First-principles data

When AgRbCs4O2Se (space group P4/mmm, tetragonal) is calculated with r2SCAN, the electron effective mass is 0.55 m_e. When CuV2O6 (space group C2/c) is calculated with r2SCAN, the electron effective mass is 6.70 m_e. When NaK2I2Br (space group Immm, orthorhombic) is calculated with TASK, the electron effective mass is 0.40 m_e. We ran PBEsol on AuRbSeS (space group Pmc21, orthorhombic) and found that its electron effective mass is 0.62 m_e. We ran r2SCAN on Rb2Cr2O7 (space group P-1) and found that its electron effective mass is 15.00 m_e. We ran r2SCAN on GaSi3C3N (space group Pm, monoclinic) and found that its electron effective mass is 0.44 m_e. We ran PBEsol on RbClF (space group I4/mmm) and found that its electron effective mass is 1.46 m_e. We ran r2SCAN+rVV10 on TiLaRbSe4 (space group P21/m, monoclinic) and found that its electron effective mass is 2.60 m_e. We ran r2SCAN on CaScO4B (space group Pnma, orthorhombic) and found that its electron effective mass is 3.20 m_e. We ran r2SCAN+D3(BJ) on ZrCu2Se3 (space group C2/m, monoclinic) and found that its electron effective mass is 0.82 m_e. When As2S3 (space group Pnma, orthorhombic) (on the lattice of Sb2S3) is calculated with r2SCAN+D3(BJ), the electron effective mass is 0.39 m_e. When Rb2Pb2AsP (space group R3m) is calculated with HSE06, the electron effective mass is 0.21 m_e. We ran r2SCAN+rVV10 on Ba6BiAs2P (space group P21/c) and found that its electron effective mass is 0.26 m_e. When IrGaLi4O6 (space group C2, monoclinic) is calculated with r2SCAN, the electron effective mass is 1.70 m_e. We ran HSE06 on HfAc2N2S2 (space group I4/mmm, tetragonal) (+3% uniaxial strain along [001]) and found that its electron effective mass is 0.40 m_e. We ran r2SCAN+rVV10 on Bi4GeS7 (space group Cm, monoclinic) and found that its electron effective mass is 0.27 m_e.